Computed values

DFT-r2SCAN predicts that La2Pt6AlB (I4mm) has an abs. cross section per particle volume (small sphere in water, 400–700 nm) of 14 μm²/μm³ and an abs. cross section per particle volume (small sphere in water, 700–1350 nm) of 3.3 μm²/μm³.
HSE06 + spin-orbit coupling gives the MgS0.4375Se0.5Te0.0625/ZnCdS (6.25% Zn) interface grown on Zn0.0625Cd0.9375S(001) a CBM of Zn0.0625Cd0.9375S relative to MgS0.4375Se0.5Te0.0625 of -1.222 eV, a VBM of MgS0.4375Se0.5Te0.0625 relative to Zn0.0625Cd0.9375S of 0.016 eV, a theoretical bandgap of MgS0.4375Se0.5Te0.0625 of 3.355 eV and a theoretical bandgap of Zn0.0625Cd0.9375S of 2.148 eV.
DFT-r2SCAN gives La2Pd12Sb7 (P-3, #147) a cell volume per atom of 20 Å³/atom.
DFT-r2SCAN gives TiNb (P4/nmm, #129) a CIELAB lightness L* of 77, a CIELAB a* (+ red, − green) of 4, a b* of 3 and a colour coordinate C* (CIELAB) of 5.
DFT-r2SCAN gives Sr3In2Sn4 (C2/m) an interband part of Im ε(ω) at a photon energy of 3 eV of 17 and an interband part of Im ε(ω) at a photon energy of 5 eV of 4.9.
r2SCAN+rVV10 predicts that R-3m Cs2O(0001) on P42/mnm TiO2(100) has a work of separation W_sep of 0.587 J/m2, a d_min (film–substrate) of 2.98 angstrom and an interface dipole of -3.60 eV.
DFT-r2SCAN predicts that TiMo4Al (C2/m, #12) has a bulk resistivity times mean free path along the axis where the product is largest of 15.0 ×10⁻¹⁶ Ω m².
HSE06 + spin-orbit coupling predicts that the In0.1875Al0.8125As0.125P0.875/AlPSb (31.25% Sb) interface grown on GaAs(001) has a CBM of AlP0.6875Sb0.3125 relative to In0.1875Al0.8125As0.125P0.875 of 0.063 eV, a VBM of In0.1875Al0.8125As0.125P0.875 relative to AlP0.6875Sb0.3125 of -0.650 eV, a theoretical bandgap of In0.1875Al0.8125As0.125P0.875 of 2.012 eV and a theoretical bandgap of AlP0.6875Sb0.3125 of 1.424 eV.
PET-MAD-S 1.6 (machine-learned potential) gives Zr4GeCdC2 (P-6m2) a lowest Γ-point phonon frequency excluding acoustic modes (imaginary reported as negative) of 60.96 cm⁻¹.
DFT-r2SCAN gives La2PdPt4Zn3 (P-4m2, #115) an interband part of Im ε(ω) at a photon energy of 3 eV of 14 and an interband part of Im ε(ω) at a photon energy of 5 eV of 7.2.
LDA+SOC gives Cd3HgS2Te2 (P3m1, #156) (6 GPa) a cell volume per atom of 26 Å³/atom.
PET-MAD-S 1.6 (machine-learned potential) gives lead titanate (PbTiO3) (Pm-3m, #221) (at the lattice parameters of PbWO3) a lowest Γ-point phonon frequency excluding acoustic modes (imaginary reported as negative) of -235.2 cm⁻¹.
r2SCAN+rVV10 gives P-3m1 CaZn2As2(0001) on R-3m Ge4As2Te7(0001) a work of separation W_sep of 0.53 J/m2, a d_min (film–substrate) of 2.79 angstrom and an interface dipole of 0.40 eV.
DFT-HSE06 predicts that the complex formed by a substitutional Sb dopant and a substitutional Sn dopant in diamond cubic silicon (remark: shallow levels aren't counted) has a sole stable charge state q of 1 e.
DFT-r2SCAN predicts that BaCu2Ge (Pmmn, #59) has a plasma frequency of 3.02 eV, a root mean square (RMS) electron velocity on the Fermi surface of 5.40 ×10⁵ m/s, a ρλ of 33.7 ×10⁻¹⁶ Ω m², a lowest free-carrier plasma energy of 1.67 eV, a plasma frequency along the direction where it is highest of 3.99 eV and a resistivity scaling figure of merit ρλ for the best axis of 21.9 ×10⁻¹⁶ Ω m².
SevenNet-0 (machine-learned potential) predicts that VBAsO (P4/nmm, #129) has a cell volume per atom of 14 Å³/atom.
DFT-r2SCAN gives Ni5Ir3 (P4/mmm, #123) a net spin magnetisation including spin-orbit coupling of 3.89 μB per formula unit.
DFT-r2SCAN predicts that SrNbF6 (R-3m, #166) has a F_vib(50 K) of 41 meV/atom, a F_vib(100 K) of 36 meV/atom, a F_vib(200 K) of 16 meV/atom, a F_vib(298 K) of -13 meV/atom, a F_vib(600 K) of -143 meV/atom and a F_vib(1000 K) of -373 meV/atom.
DFT-r2SCAN predicts that YbCN3H3 (P63/m) has a R(450 nm) of 9 %, a R(550 nm) of 7 %, a R(633 nm) of 18 % and a R(650 nm) of 19 %.
r2SCAN+rVV10 predicts that BaPb2Sb2 (R-3m, #166) has a percentage of solar radiation absorbed by an opaque slab of 51 %, a VLT (10 nm film) of 17 %, a width of the hyperbolic frequency range of 0.00 eV and an avg. Im ε_inter for λ from 800 to 2500 nm of 6.3.
DFT-PBEsol gives Ba2Mg2P2O (P6_3/mmc, #194) a lowest Γ-point phonon frequency excluding acoustic modes (imaginary reported as negative) of 50.87 cm⁻¹, a directionally averaged lattice thermal conductivity κL at 300 K of 4.832 W/m·K, an in-plane (⊥ c) lattice thermal conductivity at 300 K of 5.028 W/m·K, a κL,c(300 K) of 4.438 W/m·K and an isotropic average of the lattice thermal conductivity tensor at 300 K in the absence of isotopic disorder of 4.904 W/m·K.
DFT-HSE06 gives CsLiTeBr6 (P312, #149) a theoretical band gap Eg of 3.4 eV.
DFT-PBEsol predicts that ordered Sc0.5In0.5N (Pmmn, #59) has a compression modulus of 194 GPa.
OFR2 predicts that Sc5FeZn4 (P4/mmm, #123) has an electronic DOS in a window of about ±0.4 eV centered on the Fermi energy of 0.759 states/eV per atom.